Calculated properties

Compound  Symmetry  System  Functional  κph ∥ c (300 K, BTE, r2SCAN) [W/mK]
Sr4CaO5  R-3m  temperature: 300  r²SCAN  6.80
MgTe  R-3m, no. 166  temperature: 300  r²SCAN+rVV10  2.52
GaAl3As4  P-43m, no. 215  temperature: 300  r²SCAN  48.48
SrMg2P2  P-3m1, no. 164  -  r²SCAN  6.36
GaAl2P3  R3m, no. 160  temperature: 300, grain: 20  r²SCAN+rVV10  37.73